DFT results

At the r2SCAN+rVV10 level, a-Hf₀.₇₇Si₀.₂₃O₁.₃₃₃N₀.₄₄₄ (remark: a learned potential made the glass) shows a Cahill-Pohl minimum thermal conductivity at 300 K of 0.94 W/(m K), a Cahill-Pohl minimum thermal conductivity at high temperature of 1.1 W/(m K), a longitudinal speed of sound of 4.93 km/s and a transverse speed of sound of 2.63 km/s.
According to r2SCAN+rVV10, a-(GeO₂)₀.₄₆(TeO₂)₀.₅₄ (remark: a learned potential made the glass) has a Cahill-Pohl minimum thermal conductivity at 300 K of 0.64 W/(m K), a Cahill-Pohl minimum thermal conductivity at high temperature of 0.67 W/(m K), a longitudinal speed of sound of 3.44 km/s and a transverse speed of sound of 1.95 km/s.
At the r2SCAN+rVV10 level, a-Ge₃₈Sb₁₉Se₄₃ (at.%) (remark: a learned potential made the glass; its conductivities tend to be high) shows a Cahill-Pohl minimum thermal conductivity at 300 K of 0.34 W/(m K), a Cahill-Pohl minimum thermal conductivity at high temperature of 0.35 W/(m K), a longitudinal speed of sound of 2.73 km/s and a transverse speed of sound of 1.53 km/s.